## Sr2NiMoO6 [I4/m]
r2SCAN+U results
elastic constant (C11): 240 GPa
elastic constant (C12): 85.0 GPa
elastic constant (C13): 123 GPa
elastic constant (C33): 236 GPa
elastic constant (C44): 51.4 GPa
elastic constant (C66): 78.3 GPa